{"compound": "Ge5Si2C", "space_group": "Cm", "system": "neutral carbon vacancy, 32-atom cell, from the pure elements", "method": "DFT (r2SCAN)", "energy of formation [eV]": -0.54}
{"compound": "GaAl7O12", "space_group": "R-3", "system": "neutral oxygen vacancy, site 18f at 0.01 0.83 0.08, O-rich", "method": "DFT (r2SCAN)", "energy of formation [eV]": 6.11}
{"compound": "BaIn2O4", "space_group": "P21/c", "system": "neutral barium vacancy, site 4e at 0.08 0.24 0.44, Ba-rich", "method": "DFT (r2SCAN)", "energy of formation [eV]": 8.77}
{"compound": "MgAu3Cu", "space_group": "C2/c", "system": "neutral gold antisite on the magnesium site, 30-atom cell, from the pure elements", "method": "rev-vdW-DF2", "remark": "doubtful: it includes the strain energy of another functional's geometry", "energy of formation [eV]": 1.23}